{"formula": "Ag₅Al", "sg": "P6̄2m, #189", "xc": "DFT (r2SCAN)", "cell volume (6 atoms) [Å³]": 101.2}
{"formula": "Bi₃Se₂Te", "sg": "P3̄m1, #164", "xc": "PET-OMat-S+D3(BJ) (machine-learned potential)", "unit cell volume [Å³]": 368.3, "number of atoms in the cell": 12}
{"formula": "Ca₂O₆TiZr", "sg": "R3m, #160", "xc": "rigid-ion Morse (force field)", "remark": "doubtful", "volume of the unit cell (hexagonal axes) [Å³]": 379.4, "number of formula units Z": 3}
{"formula": "Ca₂CrO₄", "sg": "I4/mmm, #139", "xc": "DFT (PBE)", "unit cell volume [Å³]": 166.7, "number of formula units Z": 2}